When LaZrAs4 (space group Pmn2_1, No. 31) is calculated with DFT-r2SCAN, the total magnetic moment is 0.00 μB per formula unit.
We ran DFT-PBEsol on BaAg8 (space group Imm2, No. 44) and found that its total magnetic moment is 0.00 μB per formula unit.